First-principles data

compound	symmetry	functional	cell volume V [Å³]	number of atoms in the cell	volume per atom [Å³]
ordered Sr₀.₅Ca₀.₅Sn₂Se₃	#12	rMS-RPBEl	688.8	24	28.70